First-principles data

When Al7GaSr2 (space group P-4m2) is calculated with r²SCAN, the states at the Fermi level per eV per atom of its element (Sr 4d) is 0.17, the states at the Fermi level per eV per atom of its element (Ga 4s) is 0.075, the states at the Fermi level per eV per atom of its element (Ga 4p) is 0.14 and the states at the Fermi level per eV per atom of its element (Al 3p) is 0.17.